r²SCAN predicts that a selenium dopant on a phosphorus site complexed with a missing phosphorus atom in ZB indium monophosphide (remark: the host may rearrange around Se_P–v_P(0)) has a transition level (+2/0) above Ev of 0.52 eV.
r²SCAN gives the Zr-Ti-Mn compound ZrTi₅Mn₄ (P4/mmm) a Zr 4d orbital occupancy per atom of 3.4, a centre of gravity of the occupied Zr 4d states with respect to the Fermi energy of -1.28 eV, a Ti 3d orbital occupancy per atom of 2.9, a centre of gravity of the occupied Ti 3d states with respect to the Fermi energy of -1.67 eV, a Mn 3d orbital occupancy per atom of 5.9 and a centre of gravity of the occupied Mn 3d states with respect to the Fermi energy of -1.78 eV.